DFT results

Compound & Space group & Case & Method & Remark & ω$_{max}$(Γ) [cm-1] \\
\hline
rhombohedral Cd$_3$MgS$_2$Se$_2$ & R3m & - & r2SCAN & without LO-TO splitting & 306 \\
trigonal MnTl$_2$F$_6$ & P$\bar{3}$m1 & - & CHGNet 0.3.0 (machine-learned potential) & without LO-TO splitting & 608 \\
Mg2ZnO3 & P3m1 & at 12 GPa & PBEsol & without LO-TO splitting & 631 \\
CaLa2Te3 & P-3m1 & +5.4% shear strain between [0001] and [1-100] & PBEsol & without LO-TO splitting & 208 \\
rhombohedral Cr$_3$N$_2$ & R$\bar{3}$m & uniaxial strain ε = -1.6% along [1$\bar{1}$00] & r2SCAN & without LO-TO splitting & 638 \\
hexagonal Ni$_4$CdCs$_5$F$_{15}$ & P6$_3$/mmc & - & r2SCAN+U & without LO-TO splitting & 486 \\
cubic PtCoGe & F$\bar{4}$3m & - & HSE06 & doubtful: a missing or small moment may come from starting with too little spin, or none; without LO-TO splitting & 265 \\
dhcp palladium & P6$_3$/mmc & uniaxial strain ε = +1.6% along [11$\bar{2}$0] & HSE06 & without LO-TO splitting & 223 \\
orthorhombic BiInO$_4$ & Cmmm & -1.5% biaxial strain parallel to (001) & SevenNet-l3i5 (machine-learned potential) & without LO-TO splitting & 620 \\
Al2VO(BO3)2 & R32 & - & r2SCAN+U & without LO-TO splitting & 1296 \\
tetragonal SnGaAlMgAs$_4$ & I$\bar{4}$ & - & PBEsol & without LO-TO splitting & 329 \\
triclinic NbP$_2$S$_6$ & P1 & - & r2SCAN+rVV10 & without LO-TO splitting & 587 \\
ZrTiSi & I4/mmm & - & PBEsol & without LO-TO splitting & 345 \\
hexagonal Al$_3$Pd$_2$Y & P6/mmm & +3% biaxial strain parallel to (10$\bar{1}$0) & r2SCAN & without LO-TO splitting & 444 \\
monoclinic barium metaniobate & C2/m & - & HISS+SOC & without LO-TO splitting & 902 \\
Ni6HfAl & P-6m2 & - & r2SCAN & without LO-TO splitting & 309 \\
tetragonal InMn$_2$CuS$_4$ & I$\bar{4}$2m & - & r2SCAN & without LO-TO splitting & 322 \\
rhombohedral molybdenum triboride & R$\bar{3}$m & ε$_{biax}$ = +2.4% in the (0001) plane, all other strains zero & PBEsol & without LO-TO splitting & 868 \\
tetragonal Al$_3$PBi$_2$ & P4/mmm & - & PET-MAD-S 1.6 (machine-learned potential) & without LO-TO splitting & 315 \\
BaAl2TeO6 & C2/c & - & r2SCAN & without LO-TO splitting & 846 \\
Ti5S8 & C2/m & - & r2SCAN & without LO-TO splitting & 404 \\
tetragonal dipotassium oxide & P4$_2$/mnm & - & PET-OMAD-S (machine-learned potential) & without LO-TO splitting & 269 \\
W2N & P63/mmc & -0.8% biaxial strain in the (0001) plane & PET-OMAD-S (machine-learned potential) & without LO-TO splitting & 589 \\
orthorhombic Cu$_2$Rb$_2$SSe & Amm2 & - & PBEsol & without LO-TO splitting & 413 \\